Calculated properties

compound & space group & case & theory & remark & result \\
\hline
triclinic C$_{17}$H$_{15}$N$_3$O$_4$S & No. 2 & F$_\text{O}$, Wyckoff site 2i, x = 0.48, y = 0.56, z = 0.74 & r2SCAN+rVV10 with HSE06 band edges & - & E$_c$ − ε(1+/0) 2.49 eV; ε(0/1−) − E$_v$ 2.46 eV \\
orthorhombic Cs$_2$Pd$_3$Te$_4$ & No. 69 & - & r2SCAN+rVV10 & without LO-TO splitting & highest-frequency Γ mode without LO–TO splitting 213 cm⁻¹ \\